Simulation summary

We ran PW91 on OsCaSrH6 (F-43m) and found that its unit-cell volume is 414.9 Å³ and its number of formula units Z is 4.
We ran DFT-PBEsol on Zn3Hg2S2Se3 (R3m) and found that its unit-cell volume (hexagonal axes) is 704.3 Å³, its number of formula units Z is 3 and its volume per atom is 23.48 Å³.
We ran DFT-PBE on La2S (P-3m1) and found that its unit-cell volume (Z = 1) is 97.41 Å³ and its volume per atom is 32.47 Å³.
When HfW2Ge3Si3 (I4mm) is calculated with PET-OMat-S (machine-learned potential), the unit-cell volume (18 atoms) is 275.6 Å³.
When Co2N (Pnnm) is calculated with rev-vdW-DF2, the unit-cell volume is 53.98 Å³ and the number of formula units Z is 2.
When orthorhombic FeHoO3 is calculated with r2SCAN+rVV10, the unit-cell volume (20 atoms) is 220.0 Å³.
We ran DFT-r2SCAN on zinc-blende SiGe and found that its unit-cell volume is 170.4 Å³ and its number of atoms in the cell is 8.
When diamond-cubic Ge (Fd-3m) is calculated with PET-MAD-S 1.6 (machine-learned potential), the unit-cell volume is 184.0 Å³ and the number of atoms in the cell is 8.
When NaCsS (P4_2/mmc) is calculated with DFT-HSE06, the unit-cell volume (6 atoms) is 220.5 Å³.
When scheelite-type CaSeO4 is calculated with DFT-PBE, the unit-cell volume is 310.3 Å³ and the number of atoms in the cell is 24.
We ran DFT-PBEsol on ZrHfPb2F12 (C222) and found that its unit-cell volume is 445.0 Å³, its number of formula units Z is 2 and its volume per atom is 13.91 Å³.
We ran DFT-PBE on GaZrPd2 (P6_3/mmc) and found that its unit-cell volume (8 atoms) is 139.3 Å³.